{"compound": "MgV5O12", "space_group": "P1, triclinic", "method": "Boltzmann equation in r2SCAN+U", "κC/(κP + κC) at T = 300 K (r2SCAN+U phonon BTE) [%]": 23.14, "average frequency-normalised phonon broadening at 300 K from r2SCAN+U Boltzmann transport calculations [%]": 3.49}
{"compound": "Mn3O2F4", "space_group": "P42/mnm, tetragonal", "method": "Boltzmann equation in r2SCAN+U", "κC/(κP + κC) at T = 300 K (r2SCAN+U phonon BTE) [%]": 6.85, "r2SCAN+U average phonon linewidth-to-frequency ratio at 300 K [%]": 1.9}